At the PBEsol level, the (100) surface plane of LaNRhSi (space group P4/nmm) (4.0 Å thick film) shows a surface formation energy of 1.5 J/m^2. According to r²SCAN+rVV10, As4Ba3In2 (space group C2/c) has a Ba a-axis RMS displacement at 298 K of 0.114 angstrom, a Ba rms displacement from equilibrium along b, ⟨u_b²⟩^(1/2), at 298 K of 0.109 angstrom, an rms displacement of Ba along c at 298 K of 0.141 angstrom, an In a-axis RMS displacement at 298 K of 0.105 angstrom, an In rms displacement from equilibrium along b, ⟨u_b²⟩^(1/2), at 298 K of 0.097 angstrom and an rms displacement of In along c at 298 K of 0.110 angstrom. According to r²SCAN with HSE06 band edges, the point defect N_{O} in pyrochlore-type lanthanum zirconate (site (0.42, 0.12, 0.12), multiplicity 48, Wyckoff letter f) has an unpaired-electron count n_unp at a net charge of +3 of 0.00, an unpaired-electron count n_unp at a net charge of +2 of 1, an unpaired-electron count n_unp at a net charge of +1 of 0.00 and an unpaired-electron count n_unp at a net charge of -1 of 0.00. According to r²SCAN, Sr2Ag15Zn2 (space group R-3m) has a real part of the dielectric function at 633 nm of -17 and an imaginary relative permittivity (2nk) at 633 nm of 6.2. According to r²SCAN+U, cavoite (CaO7V3) has an E_form of -2.7 eV atom⁻¹. According to PBE0, body-centered orthorhombic beryllium hydride has an elastic stiffness c33 of 93.5 GPa, an elastic stiffness c44 of 32.8 GPa and an elastic stiffness c66 of 24.2 GPa. At the r²SCAN+rVV10 level, Hg2MoO4 (mercurous molybdate) (space group P2/c) shows a B0 of 67 GPa. According to r²SCAN, Al2Ir3Y (space group P6/mmm) has a per-atom electron population of the occupied Y(4d) states of 2.0, an EF-referenced center of mass of the occupied Y 4d partial DOS of -2.48 eV, a per-atom electron population of the occupied Ir(5d) states of 8.1, an EF-referenced center of mass of the occupied Ir 5d partial DOS of -2.83 eV, a per-atom electron population of the occupied Al(3p) states of 2.1 and an EF-referenced center of mass of the occupied Al 3p partial DOS of -3.95 eV. According to r²SCAN, pyrochlore O7Sm2Tc2 (at T = 600 K) has a frequency at 50% cumulative lattice thermal conductivity of 59 cm-1 and a frequency at 90% cumulative lattice thermal conductivity of 212 cm-1. According to r²SCAN+rVV10, NaCl-type holmium monotelluride has a per-atom electron population of the occupied Ho(5d) states of 2.3, a per-atom electron population of the occupied Te(5s) states of 1.6, an EF-referenced center of mass of the occupied Te 5s partial DOS of -13.14 eV, a per-atom electron population of the occupied Te(5p) states of 4.4 and an EF-referenced center of mass of the occupied Te 5p partial DOS of -4.84 eV. At the r²SCAN level, Fr2H5N (space group Cm) shows a per-atom electron population of the occupied N(2p) states of 4.4, a centre of gravity of the occupied N 2p states with respect to the top of the valence band of -5.55 eV, a per-atom electron population of the occupied H(1s) states of 0.9 and a centre of gravity of the occupied H 1s states with respect to the top of the valence band of -2.38 eV. According to r²SCAN, Au3In2Pd2 (space group C2/m) has a C11 of 156 GPa, a C12 of 122 GPa, a C13 of 108 GPa, a C22 of 157 GPa, a C23 of 122 GPa and a C33 of 155 GPa. At the HSE06 level, Cu2MgSr (space group R3m) (using the SrMgZn2 cell parameters) shows a density of states N(E) averaged over approximately EF ± 0.2 eV of 0.416 states/eV per atom and a Fermi-surface average of vF of 7.504 10⁵ m/s. At the HSE06 with spin-orbit coupling where it matters, at 300 K level, Ba6BiP3 (space group P21/m) shows a density of states effective mass for electrons mde with the HSE06 hybrid functional of 0.70 m₀. At the r²SCAN level, MnNbZr (space group Imma) shows a mean atomic volume of 18 Å³/atom. At the r²SCAN level, AlInO4Sr (space group R-3) shows a computed Eg^dir of 3.35 eV.